With r²SCAN with HSE06 band edges, we obtain for a substitutional Si impurity (SiB) in α-boron (space group R-3m) (site 18h at 0.14 0.86 0.14) a unpaired electrons (charge +1) of 0.00, a unpaired electrons (charge 0) of 1 and a unpaired electrons (charge -1) of 0.00.
Calculations on a Si-for-O substitution (SiO) in B-tantala (site 4e at 0 0.1 0.25) with r²SCAN with HSE06 band edges yield a unpaired electrons (charge +4) of 0.00, a unpaired electrons (charge +2) of 0.00 and a unpaired electrons (charge +1) of 1.
Calculations on a W interstitial (W$_{i}$) in rhombohedral tricalcium tungstate (space group R-3) with r²SCAN with HSE06 band edges (remark: further charges may be stable) yield a unpaired electrons (charge +6) of 0.00, a unpaired electrons (charge +5) of 1, a unpaired electrons (charge +3) of 1, a unpaired electrons (charge +2) of 2 and a unpaired electrons (charge +1) of 1.
With r²SCAN with HSE06 band edges, we obtain for an O-for-F substitution (OF) in rhombohedral barium hexafluorogermanate (space group R-3m) a unpaired electrons (charge +2) of 1, a unpaired electrons (charge +1) of 0.00, a unpaired electrons (charge 0) of 1 and a unpaired electrons (charge -1) of 0.00.